HSEsol run on CaNiPN in P4/nmm, (100) surface, 7.2 Å film finished: calculated band gap = 0.00 eV
DFT (r2SCAN) run on LaRh3Sn2 in No. 183 finished: imaginary part of the interband dielectric function at 3 eV = 9.4, imaginary part of the interband dielectric function at 5 eV = 11
r2SCAN+rVV10 run on Hf(0001) on TlInTe2(100) (remark: this method failed a lab check: work of separation) finished: ideal work of separation = 1.99 J m⁻²
DFT (r2SCAN) run on BaSrScWO5N in Imm2 finished: magnetization M = 0.00 μ_B/atom
DFT (r2SCAN) run on La3Cu3Au in Imm2 finished: bulk modulus = 55.4 GPa
r2SCAN+rVV10 with HSE06 band edges run on single-layer SnS on a Pt(111) electrode (remark: the sheet didn't stay whole; this method failed a lab check: a barrier's change between two contacts, against spectra) finished: barrier height ΦBn = 0.994 eV, barrier height ΦBp = 1.144 eV
hybrid DFT (HSE06) run on BaSrCl4(11-20) slab in No. 166, 5.0 Å film finished: surface ionisation energy = 7.51 eV
r2SCAN+rVV10 and r2SCAN run on 6R-PbI2 finished: frequency of the strongest Raman-active phonon = 96 cm-1, percent area of the most intense Raman band = 71, Raman scattering efficiency of the most intense mode = 2100 ×10⁻⁹ per cm per sr, Raman efficiency (total) = 3000 ×10⁻⁹ per cm per sr, ⟨ε∞⟩ = 5.50; vs measured: PbI2 (P-3m1): electronic permittivity 6.1 (in the basal plane, infrared reflectivity)
DFT (r2SCAN) run on alpha-MgSO4, at 300 K finished: median mean free path of heat carriers = 19 nm, median vg of heat-carrying phonons = 3.7 km/s, κ-weighted median phonon relaxation time = 5.1 ps
r2SCAN+rVV10 run on P212121 Ag2GeO3(011) on P-4m2 InGaSb2(100) [zincblende (110)] finished: ideal work of separation = 1.44 J m⁻², shortest distance across the interface = 2.15 Å, interfacial dipole energy = 0.36 eV
DFT (r2SCAN) run on CuScSe2 in No. 12, at 300 K finished: 50% quantile of the κL-weighted phonon frequency distribution for a 100 nm grain size = 51 cm-1, 90% quantile of the κL-weighted phonon frequency distribution for a 100 nm grain size = 204 cm-1
DFT (r2SCAN) run on ZrCu5/GaN(0001) contact finished: specific interfacial energy = 0.35 J m⁻²
HSE06, as a correction to r2SCAN+rVV10 run on chalcopyrite LiGaTe2(110) slab, against: water finished: surface IP (HSE06) = 5.89 eV, surface HSE06 electron affinity = 3.39 eV
hybrid DFT (HSE06) run on Co4PdNi in Amm2, (010) surface, 3.8 Å film (remark: doubtful: the run may have ended in a false, metastable or unconverged electronic or spin state) finished: DOS within ~0.2 eV of EF = 0.184 states/eV per atom, spin polarization P close to the Fermi level = 18.64 %, largest local spin magnetic moment μ_spin = 2.312 μB
DFT (r2SCAN) run on TiTaCrRh in No. 99 finished: absorption cross section per unit volume of a small sphere in water from 400 to 700 nm = 11 μm²/μm³, absorption cross section per unit volume of a small sphere in water from 700 to 1350 nm = 3.6 μm²/μm³
r2SCAN with HSE06 band edges run on La3AgO6 in No. 10, La antisite on the Ag site (La_Ag), in equilibrium with the phases into which the crystal would decompose finished: formation energy with the Fermi level at midgap = 1.07 eV